* WFe5B2 [I4/mcm, no. 140]: r²SCAN unit cell volume (32 atoms) 355.8 Å³
* SnCSi4 [Cm, no. 8]: r²SCAN volume of the unit cell 471.1 Å³, number of formula units Z 4
* In3AlN4 [Cm, no. 8]: r2SCAN+rVV10 volume of the conventional unit cell 225.1 Å³, number of formula units Z 2
* Sr(ClO2)2 [Ccce, no. 68]: r2SCAN+rVV10 cell volume V (Z = 4) 430.6 Å³
* K2AgIrCl6 [P-3m1]: Hartree-Fock cell volume 338.6 Å³, number of atoms in the cell 10
* Si2MoWO10 [P-1, no. 2]: r²SCAN unit-cell volume 175.6 Å³, number of formula units Z 1
* Al2V3Mo3 [Pmm2, no. 25]: PET-OMat-S (machine-learned potential) volume of the conventional unit cell (Z = 1) 117.7 Å³
* CdZnSn2O6 [R3]: GGA-PBEsol unit cell volume (hexagonal axes, 30 atoms) 366.1 Å³
* α-quartz-type GaAsO4 [P3121]: revPBE unit cell volume 275.2 Å³, number of atoms in the cell 18
* PbGe4 [R-3m]: GGA-PBEsol unit cell volume (hexagonal axes, 30 atoms) 768.4 Å³, volume per atom 25.61 Å³
* Ti4CuInC2 [P-6m2, no. 187]: r²SCAN volume of the unit cell 111.8 Å³, number of atoms in the cell 8
* SnO2 [C2/c, no. 15]: GGA-PBEsol unit cell volume 384.5 Å³, number of formula units Z 8, volume per atom 16.02 Å³
* Tl7InS4 [P3m1, no. 156]: r²SCAN cell volume V (12 atoms) 370.0 Å³
* LaEr3S6 [P21/m, no. 11]: r²SCAN unit-cell volume 469.6 Å³, number of atoms in the cell 20, volume per atom 23.48 Å³
* CdFe3(CO3)4 [P1, no. 1]: r2SCAN+U cell volume V (Z = 1) 210.2 Å³
* MnCo2Ga4 [Immm, no. 71]: r²SCAN unit cell volume (14 atoms) 192.9 Å³
* Sn3WO6 [C2/c, no. 15]: r2SCAN+rVV10 unit cell volume (Z = 4) 648.4 Å³
* Ca8Ni15SiO24(O2)8 [Cm, no. 8]: r2SCAN+U unit cell volume 1651 Å³, number of atoms in the cell 128
* Cd3SeS2 [P-3m1]: r2SCAN+rVV10 cell volume V 250.2 Å³, number of formula units Z 2
* CoNi4Al5 [P4/mmm, no. 123]: GGA-PBEsol cell volume V 116.3 Å³, number of atoms in the cell 10
* Mg2Al5In [C222, no. 21]: TM conventional cell volume 288.7 Å³, number of atoms in the cell 16
* Pb2HfTiO6 [I4mm]: r2SCAN+U unit cell volume 267.4 Å³, number of atoms in the cell 20
* KNaPuCl6 [Cm]: MACE-MPA-0 (machine-learned potential) conventional cell volume 608.7 Å³, number of formula units Z 2
* SbVS4 [P2/m, no. 10]: DFT-LDA (remark: doubtful) cell volume V (Z = 1) 114.7 Å³